Simulation summary

ordered Ba0.5Ca0.5Pt (P-6m2); r2SCAN; absorptive part of the interband relative permittivity at 3 eV: 7.9; absorptive part of the interband relative permittivity at 5 eV: 7.4
ordered Ba0.5Ca0.5Ag2S2 (C2/m); LDA; E_form: -1.05 eV/atom
ordered LiIn0.5Ga0.5O2 (I-4); PBEsol; V/N: 11.8 Å³/atom
GaAl(BO3)2 (R-3); r2SCAN; electron polaron coupling constant α: 2.57; e⁻ polaron binding energy: 237 meV; electron polaron effective mass: 1.6 mₑ; Fröhlich polaron coupling constant for holes: 3.61; hole polaron binding energy: 345 meV; m_pol (holes): 5.2 mₑ
Ba4La2RuSbO12 (C2/m); HSE06; high-frequency relative permittivity: 4.37; refractive index (RI): 2.09; optical birefringence: 0.021; sub-gap reflectivity R: 0.124; electronic dipole polarizability: 40.2 Å³ per formula unit
AuInGeS3 (Cmcm); HSE06 + SOC; ratio of electrical conductivity to relaxation time at 900 K without doping: 0.0030 ×10¹⁸ per Ω m s
Ru (0001)/PrAlO3 (0001) interface; r2SCAN+rVV10 (remark: this method failed a lab check: work of separation); ideal work of separation (W_sep): 1.16 J m-2
CsCdInF6 (Imma); r2SCAN; n(In 5p) per atom summed over filled states: 0.5; normalized first moment of the occupied In 5p projected density of states about the VBM: -3.40 eV; n(F 2p) per atom summed over filled states: 5.7; normalized first moment of the occupied F 2p projected density of states about the VBM: -2.18 eV
MgHfCo2 (P4/mmm); r2SCAN; average Bader volume of Mg: 5.7 Å3; average Bader volume of Hf: 13.8 Å3; average Bader volume of Co: 20.4 Å3
Sr3Cu2Cd2Sb4 (P-3m1); r2SCAN+rVV10; energy above hull (E_hull): 12 meV/atom; cohesion energy: 3.27 eV/atom; ρ: 6.03 g/cm3; E_form (SOC): -0.730 eV/atom
Ti5Rh4Zn (P4/mmm); r2SCAN; energy width ΔE of the hyperbolic window: 0.00 eV; average interband contribution to Im(ε) in the 800–2500 nm range: 33
MoN (P6_3/mmc), (10-11)-oriented surface, a half layer of Mo termination above Mo and N; r2SCAN; mean in-plane tensile surface stress: 4.7 N/m
Nb2Pd3Se8 (Pbam); r2SCAN shifted to the HSE06 gap; long-wavelength index of refraction: 3.73; high-frequency relative permittivity: 13.9; index of refraction n for 589 nm light: 3.87; long-wavelength Δn: 0.140; birefringence value (Δn) at λ = 589 nm: 0.380; direct absorption onset at α = 1 μm⁻¹: 1.08 eV
MnPtBe2 (Fm-3m); r2SCAN; E_form: -0.57 eV/atom
β-Ga2O3 (C2/m), Li on Ga's site next to S on O's site; PBE0; (2+/0) thermodynamic transition level above the valence band edge: 2.83 eV; (0/2-) thermodynamic transition level above the valence band edge: 2.92 eV
Mn12Fe17 (I-43m); r2SCAN; n(Mn 3d) per atom summed over filled states: 5.8; centre of gravity of the occupied Mn 3d states with respect to the Fermi energy: -2.80 eV; n(Fe 3d) per atom summed over filled states: 6.7; centre of gravity of the occupied Fe 3d states with respect to the Fermi energy: -2.77 eV
CaIrGe3 (I4mm), (001)-oriented surface, Ca termination above Ge; r2SCAN; WF: 2.71 eV
NiCo2(PO4)2 (C2/m); r2SCAN+U; magnetic moment: 0.00 μB per atom
2H delafossite YCuO2, Co_Cu, 1 in 8; HSE06; substitution energy: -0.24 eV
Sc6InN7 (R-3); r2SCAN; ρ: 4.954 g/cm3; mean nearest-neighbour distance: 2.210 Å; length of lattice vector a: 8.457 Å; cell parameter along the c axis: 7.835 Å; mean distance between the indium site and the 6 closest atoms: 2.322 Å
HfZr2Co2Pd2As4 (Pm); r2SCAN; n(Hf 5d) per atom summed over filled states: 3.1; centre of gravity of the occupied Hf 5d states with respect to the Fermi energy: -3.10 eV; n(Zr 4d) per atom summed over filled states: 3.1; centre of gravity of the occupied Zr 4d states with respect to the Fermi energy: -2.84 eV; n(Co 3d) per atom summed over filled states: 7.9; centre of gravity of the occupied Co 3d states with respect to the Fermi energy: -2.03 eV
Ti3AuAl2 (Cmmm), (010) surface, ending in Ti over Al; r2SCAN; magnetization integrated within the sphere around each topmost Ti atom: 1.08 μB
Sc2CrTeO8 (Cmmm); HSE06; calculated band gap: 2.21 eV
NiRhBi2 (P-3m1); r2SCAN; ħω_p (intraband, unscreened): 6.11 eV; unscreened plasma energy (minimum over polarisation directions): 5.09 eV; lowest volume plasmon energy E_p: 16.02 eV; localised surface plasmon Q factor (−ε_1/ε_2) for 633 nm light: 0.45; percentage of solar radiation absorbed by an opaque slab: 34 %; light transmittance τ_v of a 10 nm layer: 31 %
YCoGe2 (Cmcm); r2SCAN; E_form: -0.61 eV/atom
Zr2Ta2NbFe (C2/m); HSE06 (remark: doubtful: it includes the strain energy of another functional's geometry); E_form: 0.11 eV/atom
Cs2S2O6 (P6_3mc); HSE06; calculated band gap: 6.95 eV
chalcopyrite-type ZnSnSb2, +2.4% biaxial strain in the (001) plane; optPBE-vdW; min. optical phonon freq. at Γ (imag. as negative): 40.78 cm-1
ZrRhPtPd (Pmmm); optB88-vdW; D(E) averaged from about 0.2 eV below to about 0.2 eV above E_F: 0.806 states/eV per atom; average electron speed at the Fermi level: 3.228 10⁵ m/s
AgBSe2 (P2_1); r2SCAN+rVV10; n(Ag 4d) per atom summed over filled states: 9.8; normalized first moment of the occupied Ag 4d projected density of states about the VBM: -3.88 eV; n(B 2p) per atom summed over filled states: 2.3; n(Se 4p) per atom summed over filled states: 4.3; normalized first moment of the occupied Se 4p projected density of states about the VBM: -3.02 eV
Rb2NaTiBr6 (C2/m); r2SCAN+U+rVV10; density of states effective mass for electrons: 2.7 mₑ; N_c at 300 K: 1.1e+20 cm^-3; energy offset of the next same-spin conduction band: 0.03 eV; separation between the spin-up and spin-down conduction band minima: 0.70 eV; m_h*: 4.0 mₑ; hole DOS mass m_dh: 2.4 mₑ
Ge3Se4 (C2/m); r2SCAN+rVV10; magnetic moment: 0.00 μB per atom